First-principles data

[HSE06 + spin-orbit coupling] ScAlTeO6 (space group No. 163), p-type transport: thermopower S with 1e+18 carriers/cm³ at room temperature = 762 μV K⁻¹, thermopower S with 1e+19 carriers/cm³ at room temperature = 564 μV K⁻¹, thermopower S with 1e+20 carriers/cm³ at room temperature = 366 μV K⁻¹, thermopower S with 1e+21 carriers/cm³ at room temperature = 173 μV K⁻¹